Computed values

| Compound | Symmetry | Functional | ρ [g/cm³] | Cohesive energy of the solid [eV atom⁻¹] |
|---|---|---|---|---|
| P2S3 | P2/c | r2SCAN+rVV10 | 2.28 | 3.45 |